Simulation summary

MgMnSnO4 [Imma]; r2SCAN+U; C44 86.3 GPa; C55 72.2 GPa; C66 42.3 GPa